DFT results

MoAs2 in C2/m by r²SCAN → unit cell volume (12 atoms) 203.7 Å³
NiAs-type rhodium monotelluride by r²SCAN → cell volume 79.92 Å³, number of formula units Z 2
rhombohedral CdPbPAs in #160 by OFR2 → unit cell volume (hexagonal axes) 335.8 Å³, number of atoms in the cell 12
tetragonal CdSnSTe in #119 by GGA-PBEsol → unit cell volume (16 atoms) 403.4 Å³